Computed values

With r2SCAN+rVV10, we obtain for orthorhombic SnFeAg2Se4 [No. 31] a Fe–Se nearest-neighbor distance of 2.40 angstrom, a Sn–Se nearest-neighbor distance of 2.56 angstrom and an Ag–Se nearest-neighbor distance of 2.61 angstrom.
Calculations on monoclinic Nb6CP2 [No. 14] with r²SCAN yield a Nb–C nearest-neighbor distance of 2.18 angstrom and a Nb–P nearest-neighbor distance of 2.48 angstrom.